Calculated properties

C₆H₂B₂Cl₂O₄ (P-1, No. 2) by HSE06+D3(BJ) → volume of the unit cell (16 atoms) 212.2 Å³
TiMoPt2Al4 (Pmmm) by PET-OMAD-S (machine-learned potential) → conventional cell volume (Z = 1) 117.6 Å³, volume per atom 14.70 Å³